DFT results

Ti2Ru4BeSi (I41/amd), (114) surface by DFT-r2SCAN → surface energy γ 2.62 J m-2
CoPd5 (#65), (010) facet, terminated by 2 Pd, with CoPd beneath by DFT-r2SCAN → surface energy γ 1.64 J m-2
Li6Tc3N6HF2 (#193), (10-14) facet by DFT-r2SCAN → surface energy γ 1.43 J m-2
Mg3ZnGa3 (#12), (113) facet by DFT-r2SCAN → surface energy γ 0.74 J m-2
Mg3RuO6 (R-3), (10-10) surface by DFT-r2SCAN → surface energy γ 1.14 J m-2
BiAl2S4 (P4/nnc), (110) surface, ending in half a plane of Bi over S by DFT-r2SCAN → surface energy γ 0.37 J m-2
BaCd11 (#141), (310) facet by DFT-r2SCAN → surface energy γ 0.71 J m-2
V5Se4 (#12), (001) facet, Se-terminated, with V beneath by DFT-r2SCAN → surface energy γ 0.46 J m-2
Ag3Zn3In (#176), (0001) facet, 4.6 Å thick film by HSE12s (remark: doubtful: it includes the strain energy of another functional's geometry) → surface energy γ 0.65 J m-2
Sm3Si6N11 (P4bm), (001) surface by DFT-r2SCAN (remark: may be polar) → surface energy γ 2.25 J m-2
sodium metathioborate (#167), (10-11) facet by DFT-r2SCAN → surface energy γ 0.18 J m-2
KMg2BiSe (#10), (11-1) facet by r²SCAN+rVV10 → surface energy γ 0.38 J m-2
Fe3Co4Ga (#123), (113) facet by DFT-r2SCAN → surface energy γ 2.62 J m-2
cubic caesium silver bismuth chloride, (111) facet by r²SCAN+rVV10 (remark: may be polar) → surface energy γ 0.45 J m-2
KGa3Al2SnP6 (P3m1), (0001) surface by DFT-r2SCAN (remark: may be polar) → surface energy γ 0.62 J m-2
Ce2Pd2In (#127), (100) facet, 3.8 Å thick film by PBEsol+SOC → surface energy γ 1.42 J m-2